First-principles data

At the r²SCAN level, Ca2Bi5 [P4/mbm] shows a density of 8.34 g/cm³, an energy above competing phases of 111 meV/atom, a cohesive energy of 2.65 eV/atom and a states at Fermi level of 0.45 per eV per atom. According to HSE06, demicheleite-(Cl) (BiSCl) [Pnma] has a calculated least direct gap of 2.65 eV. In experiments on BiSCl (Pnma), the band gap is 1.89 eV (SbSI type).